DFT results

| crystal | space group | case | method | MFA Curie temperature from force-theorem J_ij [K] |
|---|---|---|---|---|
| Mn4Bi3Sb | P-6m2 | transition: Curie | PBE force theorem, mean field | 674 |
| ZnMn2Se4 | Fd-3m | transition: Curie | PBE force theorem, mean field | 274 |
| MnRhAs | Pnma | transition: Curie | PBE force theorem, mean field | 717 |
| Sc₂MnCo₃ | R3̄m, rhombohedral | transition: Curie | PBE force theorem, mean field | 990 |